| formula | space group | method | volume-specific absorption cross-section σ_abs/V of a small sphere in H₂O (400–700 nm) [μm²/μm³] | volume-specific absorption cross-section σ_abs/V of a small sphere in H₂O (700–1350 nm) [μm²/μm³] |
|---|---|---|---|---|
| PrAgAl2 | R-3m, rhombohedral | r2SCAN | 13 | 6.0 |
| La2Ga2Al5 | P4/mmm, tetragonal | r2SCAN | 9.3 | 3.6 |
| SrMg2Ag2 | I4/mmm, tetragonal | r2SCAN | 27 | 2.6 |
| Y3Ru2 | I4/mmm, tetragonal | r2SCAN+rVV10 | 18 | 6.0 |